Simulation summary

We ran PBEsol+DMFT on PtCo3 [Fmmm, no. 69] and found that its Sommerfeld coefficient is 52.52 mJ/(mol K²).

When AgGaAl4 [P2/c, no. 13] is calculated with r2SCAN meta-GGA, the formation energy relative to the convex hull is 104 meV per atom, the cohesive energy of the solid is 3.26 eV per atom, the N(EF) is 0.34 per eV per atom, the bare electronic specific heat coefficient γ is 4.86 mJ/(mol K²) and the D_calc is 4.74 g/cc.

We ran r2SCAN meta-GGA on SrGeV2O8 [C2/c, no. 15] and found that its heat capacity at constant volume (50 K) is 35 J/(mol K), its heat capacity at constant volume (100 K) is 91 J/(mol K), its heat capacity at constant volume (200 K) is 172 J/(mol K), its heat capacity at constant volume (298 K) is 216 J/(mol K), its heat capacity at constant volume (600 K) is 270 J/(mol K) and its heat capacity at constant volume (1000 K) is 288 J/(mol K).

When MgZrCo4 [F-43m, no. 216] is calculated with PBEsol+DMFT, the Sommerfeld coefficient is 29.178 mJ/(mol K²).

When Mo2WGa3O12 [C2/m, no. 12] is calculated with PBEsol+DMFT, the Sommerfeld coefficient is 29.93 mJ/(mol K²).

We ran r2SCAN+rVV10 on Mg2InBi2 [P21/m, no. 11] and found that its formation energy relative to the convex hull is 55 meV per atom, its cohesive energy of the solid is 2.44 eV per atom, its N(EF) is 0.27 per eV per atom, its bare electronic specific heat coefficient γ is 3.25 mJ/(mol K²), its D_calc is 6.98 g/cc and its formation energy per atom including spin-orbit coupling is -0.151 eV per atom.

We ran r2SCAN meta-GGA on AlB2-type scandium diboride (ScB2) and found that its heat capacity at constant volume (50 K) is 1.2 J/(mol K), its heat capacity at constant volume (100 K) is 9.9 J/(mol K), its heat capacity at constant volume (200 K) is 32.4 J/(mol K), its heat capacity at constant volume (298 K) is 48.0 J/(mol K), its heat capacity at constant volume (600 K) is 66.0 J/(mol K) and its heat capacity at constant volume (1000 K) is 71.4 J/(mol K).

We ran r2SCAN meta-GGA on FrSbBrF3 [P-1, no. 2] and found that its heat capacity at constant volume (50 K) is 69.6 J/(mol K), its heat capacity at constant volume (100 K) is 100.2 J/(mol K), its heat capacity at constant volume (200 K) is 125.4 J/(mol K), its heat capacity at constant volume (298 K) is 136.2 J/(mol K), its heat capacity at constant volume (600 K) is 145.8 J/(mol K) and its heat capacity at constant volume (1000 K) is 148.2 J/(mol K).